[DFT (r2SCAN)] Li2LaO2(OH) (space group P21/m): unit cell volume (Z = 2) = 168.0 Å³
[DFT (r2SCAN)] Ti3Sn2C2 (space group P-3m1): unit cell volume = 105.3 Å³, number of atoms in the cell = 7, volume per atom = 15.04 Å³
[SevenNet-l3i5 (machine-learned potential)] NaLiSe2 (space group P63/mmc): conventional cell volume = 182.7 Å³, number of formula units Z = 2
[DFT-PBEsol] In2PAs (space group R3m): unit cell volume (hexagonal axes) = 643.1 Å³, number of atoms in the cell = 24
[r2SCAN+rVV10] Fe2NbSb (space group P21/c): conventional cell volume (16 atoms) = 252.6 Å³, volume per atom = 15.79 Å³
[MACE-MPA-0 (machine-learned potential)] AgCu2 (space group Cmcm): volume of the unit cell = 169.8 Å³, number of formula units Z = 4
[DFT-PBE] La2BiAlO6 (space group R-3): volume of the conventional unit cell (hexagonal axes, Z = 3) = 424.5 Å³
[DFT-PBEsol] ordered InCl0.5I0.5 (space group C2/m): unit-cell volume = 503.6 Å³, number of atoms in the cell = 16, volume per atom = 31.48 Å³
[DFT (r2SCAN)] YbCdSn (space group P-62m): unit cell volume (9 atoms) = 231.5 Å³
[DFT (r2SCAN)] Ti6Ta2Mo (space group P-3): conventional cell volume (Z = 1) = 154.2 Å³
[DFT-PBEsol] NiPdZn2 (space group I4/mmm): cell volume = 101.3 Å³, number of formula units Z = 2, volume per atom = 12.66 Å³
[r2SCAN+rVV10] MoPt2-type VPt2: volume of the unit cell = 85.58 Å³, number of atoms in the cell = 6